According to HSE06 hybrid DFT, a vanadium atom occupying an In lattice site in bixbyite indium(III) oxide (site 24d at 0.28 0 0.25) (remark: further charges may be stable) has a zero phonon line (hole capture at charge +1) of 1.41 eV, a relaxation energy (hole capture at charge +1) of 0.96 eV, a mean phonon energy (hole capture at charge +1) of 67 meV, a lower bound on the Huang Rhys factor (hole capture at charge +1) of 14.3 and a classical barrier to nonradiative capture (hole capture at charge +1) of 0.05 eV. According to r2SCAN with spin–orbit coupling, electron transport in Ag₂GaAlO₄ [P3̄m1] has a highest power factor over relaxation time (300 K) of 3.0 ×10¹⁰ W/(m K² s), a highest power factor over relaxation time (600 K) of 8.4 ×10¹⁰ W/(m K² s) and a highest power factor over relaxation time (900 K) of 14 ×10¹⁰ W/(m K² s). At the r2SCAN meta-GGA level, Zr₂Nb₄C₃P₃ [C2/c] shows a formation energy of -1.0 eV/atom. According to r2SCAN meta-GGA, CaY2Se3 [P-3m1] has a bulk modulus of 70 GPa. At the r2SCAN meta-GGA level, LaScSi [I4/mmm] shows a density of 4.57 g/cm³, an energy above competing phases of -28 meV/atom, a cohesive energy of 4.91 eV/atom and a states at Fermi level of 0.55 per eV per atom. At the r2SCAN+rVV10 level, a film of fcc Pt (110) on cubic BP (110) (remark: this method failed a lab check: work of separation) shows a work of separation of 3.52 J/m². At the HSE06 hybrid DFT level, a complex of a La atom occupying an Al lattice site and a Ge atom occupying an Al lattice site in α-aluminum oxide shows a transition level above valence band (+3/+2) of 0.06 eV, a transition level below conduction band (+3/+2) of 8.05 eV, a transition level above valence band (+2/+1) of 0.46 eV, a transition level below conduction band (+2/+1) of 7.64 eV, a transition level above valence band (+1/-1) of 5.63 eV and a transition level below conduction band (+1/-1) of 2.48 eV. According to r2SCAN+rVV10, Rb₂Ga₂Se₃ [C2/m] has a field gradient Vzz (Ga) of -7.78 ×10²¹ V/m², a field gradient's asymmetry (Ga) of 0.02, a quadrupole coupling size (Ga) of 32.2 MHz and a highest NQR line (Ga) of 16.1 MHz. According to r2SCAN meta-GGA, Zr₃NiPt₂ZnGa₂ [Amm2] has a nearest neighbours (Ni–Ga) of 2.47 Å, a nearest neighbours (Ni–Zn) of 2.53 Å, a nearest neighbours (Pt–Ga) of 2.71 Å and a nearest neighbours (Zr–Pt) of 2.79 Å. At the r2SCAN+rVV10 level, CsRb₃Te₂ [P4̄m2] shows an energy above hull of 28 meV/atom, a cohesive energy of 2.57 eV/atom, a density of 3.39 g/cm³ and a formation energy with spin-orbit coupling of -1.191 eV/atom. According to GAM, ScCuSe₂ [P4̄2₁m] has an elastic constant C13 of 41.58 GPa, an elastic constant C33 of 66.83 GPa, an elastic constant C44 of 29.11 GPa, a Poisson's ratio (Hill average) of 0.302, a longitudinal speed of sound in a polycrystal of 4.083 km/s and a transverse speed of sound in a polycrystal of 2.175 km/s. At the r2SCAN meta-GGA level, Nb₆WAl [Amm2] shows a field gradient Vzz (W) of -8.30 ×10²¹ V/m², a field gradient's asymmetry (W) of 0.02, a field gradient Vzz (Al) of 0.49 ×10²¹ V/m², a field gradient's asymmetry (Al) of 0.51, a quadrupole coupling size (Al) of 1.74 MHz and a highest NQR line (Al) of 0.499 MHz.